{"compound": "orthorhombic EuIr2B2", "space_group": "Fddd, #70", "method": "r2SCAN+U", "average spin moment m_s per Eu site including the moments it induces [μB]": 7.02}
{"compound": "RaOsO3", "space_group": "P63/mmc", "method": "DFT (r2SCAN)", "ρλ figure of merit along the worst transport axis [×10⁻¹⁶ Ω m²]": 90.7}
{"compound": "orthorhombic Sc2IrPtGa4", "space_group": "Amm2, #38", "method": "DFT (r2SCAN)", "Sc 3d PDOS at E_F (states/eV/Sc atom)": 0.81, "Ir 5d PDOS at E_F (states/eV/Ir atom)": 0.45, "Pt 5d PDOS at E_F (states/eV/Pt atom)": 0.21, "Ga 4s PDOS at E_F (states/eV/Ga atom)": 0.032, "Ga 4p PDOS at E_F (states/eV/Ga atom)": 0.31}
{"compound": "barytocalcite barium calcium carbonate", "system": "at 300 K", "method": "DFT (r2SCAN)", "a-axis lattice thermal conductivity of a single 100 nm grain [W/mK]": 1.2}
{"compound": "trigonal Rb3V(PO4)2", "space_group": "P-3m1, #164", "method": "r2SCAN+U shifted to the HSE06 gap", "ordinary index n_o at 589 nm (E ⊥ c)": 1.71, "refractive index along the c axis at 589 nm": 1.68}
{"compound": "monoclinic In2Sc3GaN6", "space_group": "Pm, #6", "method": "hybrid DFT (HSE06)", "atomic volume [Å³/atom]": 11.5}
{"compound": "orthorhombic Mg2Au8Al", "space_group": "Immm, #71", "method": "DFT (r2SCAN)", "CIELAB lightness L*": 88, "color coordinate a*": 2, "b* value": 3, "CIE 1976 a,b chroma": 4}
{"compound": "tetragonal Fe4CoNi15", "space_group": "P4/mmm, #123", "system": "aluminum at the iron position (Al_Fe) (site 1 of 2), 12.5% Al", "method": "DFT (PBEsol)", "density of electronic states g(E) within roughly 0.4 eV on either side of the Fermi level [states/eV per atom]": 0.964, "spin polarization P close to the Fermi level [%]": -60.98, "total magnetic moment per cell [μB]": 41.55, "maximum site-projected spin moment [μB]": 2.875}
{"compound": "Sr3InP3", "space_group": "Pnma", "method": "hybrid DFT (HSE06)", "calculated smallest direct band-gap energy E_g,dir [eV]": 1.43, "calculated E_g (with SOC) [eV]": 1.43}
{"compound": "LaBi3Te6", "space_group": "P21/m", "system": "La vacancy, in the growth that favours it most", "method": "r2SCAN+rVV10 with HSE06 band edges", "remark": "further charges may be stable", "defect formation energy with E_F halfway between the VBM and CBM [eV]": 0.84}
{"compound": "Pa2Ni8CuSi", "space_group": "Pmmm", "method": "DFT (r2SCAN)", "enthalpy of formation [eV/atom]": -0.46}
{"compound": "cubic NbFeSb (110)/cubic ZrO2 (110) interface", "method": "r2SCAN+rVV10", "work of separation W_sep [J m-2]": 1.78, "minimum atom–atom distance between film and substrate [Å]": 1.96, "interface dipole potential step ΔV [eV]": 1.34}